First-principles data

Within HSE06, SrCuO2 [Cmmm] is found to have a unit cell volume (Z = 2) of 105.6 Å³ and a volume per atom of 13.20 Å³.
Within LDA, Sc2ZrN2 [#71] is found to have a unit cell volume (10 atoms) of 135.7 Å³.
Within r2SCAN, CdCoS2 [#160] is found to have a unit cell volume (hexagonal axes) of 259.7 Å³ and a number of formula units Z of 3.
CaP (calcium monophosphide) [#187] was studied in r2SCAN, where its unit cell volume equals 97.04 Å³ and its number of atoms in the cell equals 4.
Sc3Ir2Co [#164] was studied in r2SCAN, where its unit cell volume (Z = 2) equals 195.8 Å³.
Within r2SCAN, Hf4CN3 [#166] is found to have a unit cell volume (hexagonal axes, 24 atoms) of 283.9 Å³ and a volume per atom of 11.83 Å³.
RbPSSe2 [#71] was studied in PBEsol, where its unit cell volume equals 583.3 Å³ and its number of atoms in the cell equals 20.
AgInS2 (silver indium sulfide) [#115] was studied in PET-OMAD-S (machine-learned potential), where its unit cell volume (Z = 1) equals 95.41 Å³ and its volume per atom equals 23.85 Å³.